Calculated properties

Crystal; Space group; Functional; Remark; Result
C5H5N3O; P-1; SevenNet-0+D3(BJ) (machine-learned potential); doubtful: it relaxed to a cell whose proportions differ from the given one's by over 8%; "conventional cell volume 278.0 Å³; number of formula units Z 2"
Nb3CN2; C2/m; PET-OMat-S (machine-learned potential); -; "conventional cell volume 270.2 Å³; number of formula units Z 4"
half-Heusler YPtBi; -; PBE; -; "conventional cell volume 307.1 Å³; number of formula units Z 4; volume per atom 25.59 Å³"
CdS; P63/mmc; PBEsol; -; "conventional cell volume 79.98 Å³; number of atoms in the cell 4"